Calculated properties

## HP2-SiS2
PET-OMat-S (machine-learned potential) results
unit cell volume: 865.8 Å³
number of formula units Z: 12
volume per atom: 24.05 Å³

## rhombohedral V6NO (R-3)
HSE06 results
unit cell volume (hexagonal axes, 24 atoms): 264.3 Å³

## hexagonal yttrium platinum silicide (YPt2Si) (P6_3/mmc)
PET-OMat-S (machine-learned potential) results
unit cell volume: 147.4 Å³
number of formula units Z: 2
volume per atom: 18.43 Å³

## MgHfN2 (R-3m)
MACE-MPA-0 (machine-learned potential) results
unit cell volume (hexagonal axes): 134.9 Å³
number of atoms in the cell: 12

## orthorhombic intermetallic BaSrZnBi2 (Cmc2_1)
PET-OMat-S+D3(BJ) (machine-learned potential) results
unit cell volume: 692.2 Å³
number of formula units Z: 4
volume per atom: 34.61 Å³

## cubic intermetallic V2MoCu (Fm-3m)
SG4 results
unit cell volume (16 atoms): 212.8 Å³

## tetragonal TaNbGeSi3 (P4mm)
HSEsol results
unit cell volume: 87.79 Å³
number of formula units Z: 1
volume per atom: 14.63 Å³

## tetragonal intermetallic TiTaNiAu (P4mm)
PBEsol results
unit cell volume: 60.57 Å³
number of formula units Z: 1

## Ga2SeS (R3m)
HSE06+D3 results
unit cell volume (hexagonal axes, 12 atoms): 267.4 Å³

## monoclinic intermetallic AlAu7 (P2/m)
SevenNet-0 (machine-learned potential) results
unit cell volume (8 atoms): 142.1 Å³

## monoclinic titanium oxide (Ti5O2) (C2/m)
r2SCAN results
unit cell volume: 361.2 Å³
number of formula units Z: 4

## monoclinic Hg2ZnTe2S (Cm)
PET-MAD-S 1.6 (machine-learned potential) results
unit cell volume: 355.7 Å³
number of atoms in the cell: 12

## hexagonal silver niobium sulfide (AgNb3S6) (P-62m)
vdW-DF3-opt2 results
unit cell volume (10 atoms): 202.0 Å³

## tetragonal magnesium arsenide (Mg3As2) (I-42d)
r2SCAN+rVV10 results
unit cell volume: 472.2 Å³
number of atoms in the cell: 20

## orthorhombic B5N3PAs (Imm2)
HSE06 results
unit cell volume (Z = 2): 164.5 Å³

## tetragonal intermetallic MgY3Ga2 (P4/mmm)
PET-MAD-S 1.6 (machine-learned potential) results
unit cell volume: 145.6 Å³
number of atoms in the cell: 6
volume per atom: 24.26 Å³

## trigonal tantalum niobium nitride (TaNb2N3) (P31m)
PBEsol results
unit cell volume: 154.2 Å³
number of atoms in the cell: 12
volume per atom: 12.85 Å³

## orthorhombic ThTeS (Pnma)
r2SCAN+rVV10 results
unit cell volume: 315.5 Å³
number of atoms in the cell: 12

## tetragonal LiBa4CuO4(CO3)2 (I-42m)
r2SCAN results
unit cell volume (36 atoms): 506.5 Å³

## tetragonal intermetallic Fe9Co2Mn (P4/mmm)
HSE06 results
unit cell volume: 150.5 Å³
number of atoms in the cell: 12
volume per atom: 12.55 Å³

## tetragonal intermetallic NbMoSn2 (I4/mmm)
r2SCAN results
unit cell volume (Z = 4): 327.0 Å³
volume per atom: 20.44 Å³

## ScPOTeSe2 (P1)
r2SCAN results
unit cell volume: 158.6 Å³
number of atoms in the cell: 6

## TiO2 (Pnma)
PBEsol results
unit cell volume (12 atoms): 115.3 Å³

## CuTlTe2 (Fdd2)
SevenNet-l3i5 (machine-learned potential) results
unit cell volume (Z = 8): 1030 Å³

## Al2B3N4P (Cm)
rev-vdW-DF2 results
unit cell volume: 222.5 Å³
number of formula units Z: 2
volume per atom: 11.12 Å³

## triclinic KBiIn2I5Cl (P1)
HISS results
unit cell volume: 455.7 Å³
number of atoms in the cell: 10
volume per atom: 45.57 Å³

## Ta3MnRh4 (I4/mmm)
MS1 results
unit cell volume (16 atoms): 240.0 Å³

## orthorhombic BaSr3SSe3 (Pmmm)
rMS-RPBEl results
unit cell volume: 261.7 Å³
number of formula units Z: 1

## rhombohedral CdAl4P4Te (R3m)
r2SCAN results
unit cell volume (hexagonal axes, 30 atoms): 683.5 Å³
volume per atom: 22.78 Å³

## orthorhombic titanium tantalum silicide (TiTa2Si6) (C222)
PBEsol results
unit cell volume: 255.6 Å³
number of formula units Z: 2

## rhombohedral strontium copper antimonide (SrCu4Sb2) (R-3m)
HSE06 results
unit cell volume (hexagonal axes): 416.8 Å³
number of atoms in the cell: 21

## hexagonal cerium bromide (CeBr3) (P6_3/m)
r2SCAN results
unit cell volume (8 atoms): 247.6 Å³
volume per atom: 30.95 Å³